Computed values

Y2TiNbSi2 (P-4m2) by r2SCAN → Bader volume averaged over Y sites 17.2 Å3, Bader volume averaged over Ti sites 12.1 Å3, Bader volume averaged over Nb sites 19.6 Å3, Bader volume averaged over Si sites 29.0 Å3
lead(111)/1L-HfS2 junction by r2SCAN+rVV10 → work of adhesion W_adh for rigid separation 0.482 J/m², vertical distance between the monolayer and the surface 3.116 Å, WF of the contact 3.837 eV, vacuum-level shift ΔE_vac upon sheet adsorption 1.236 eV
Ce3N2Te2 (C2/m) by r2SCAN → minimum cerium–nitrogen bond distance d_min 2.25 Å, minimum cerium–tellurium bond distance d_min 3.14 Å
A15 Nb3Rh by PBEsol → formation enthalpy -0.28 eV per atom